Ag2InGaSe4 (space group I-4) by r2SCAN (remark: without LO-TO splitting) => highest Γ-point phonon frequency 235 cm^-1
MnPuO4 (space group Cmmm) by r2SCAN+U => Fermi-level DOS including spin-orbit effects 0.31 per eV per atom